At the rev-vdW-DF2 level, AlCuAg (F-43m) shows a conventional cell volume (Z = 4) of 208.0 Å³.

At the SevenNet-l3i5 (machine-learned potential) level, GaInPSb (Pmm2) shows a unit cell volume of 111.9 Å³ and a number of atoms in the cell of 4.

According to SG4, ordered Cs<sub>0.875</sub>Na<sub>0.125</sub>Te (Cm) has a volume of the unit cell of 1337 Å³, a number of atoms in the cell of 32 and a volume per atom of 41.79 Å³.

At the PET-OMat-S (machine-learned potential) level, Al<sub>2</sub>Ga<sub>5</sub>InN<sub>8</sub> (I-4m2) shows a unit cell volume (32 atoms) of 383.3 Å³ and a volume per atom of 11.98 Å³.

At the MACE-MPA-0 (machine-learned potential) level, MgGeO3 (C2/m) shows a unit cell volume of 220.9 Å³, a number of atoms in the cell of 20 and a volume per atom of 11.04 Å³.

According to LAK, fluorite-type CoSi2 (Fm-3m) has a conventional cell volume of 152.6 Å³ and a number of atoms in the cell of 12.

At the optPBE-vdW level, Mn<sub>2</sub>Hg<sub>2</sub>S<sub>3</sub>Te (Pm) shows a volume of the conventional unit cell of 197.6 Å³, a number of atoms in the cell of 8 and a volume per atom of 24.69 Å³.

According to r2SCAN, RbKAl2O4 (Pbca) has a volume of the unit cell of 947.2 Å³ and a number of formula units Z of 8.

At the PET-OMAD-S (machine-learned potential) level, PtRh<sub>7</sub> (Fm-3m) shows a volume of the conventional unit cell (Z = 4) of 437.3 Å³ and a volume per atom of 13.66 Å³.

At the r2SCAN level, Mo<sub>3</sub>TaB<sub>2</sub>C<sub>2</sub> (Amm2) shows a unit cell volume (Z = 2) of 168.5 Å³.

According to PBE+U, Na2CoF5 (C2/c) has a unit-cell volume of 437.8 Å³ and a number of atoms in the cell of 32.

According to r2SCAN, GdMgPd2 (Fm-3m) has a volume of the conventional unit cell (16 atoms) of 309.0 Å³.

At the PBEsol level, NaCl-type scandium phosphide shows a unit cell volume of 145.0 Å³ and a number of atoms in the cell of 8.

At the SevenNet-l3i5 (machine-learned potential) level, VTaO<sub>5</sub> (C2/m) shows a unit cell volume (Z = 4) of 367.6 Å³ and a volume per atom of 13.13 Å³.

At the LDA level, ZnSiAs2 (R3m) shows a cell volume (hexagonal axes, Z = 3) of 255.6 Å³.

At the rev-vdW-DF2 level, Pb<sub>3</sub>CdO<sub>4</sub> (P4mm) shows a unit cell volume of 153.8 Å³ and a number of formula units Z of 1.